Q: What does rev-vdW-DF2 give for Y2C electride in R-3m?
A: The unit cell volume (hexagonal axes) is 202.7 Å³ and the number of atoms in the cell is 9.

Task: estimate the DFT (r2SCAN) result for FrPbSb in C2/m.
Answer: unit cell volume 538.4 Å³ and number of formula units Z 4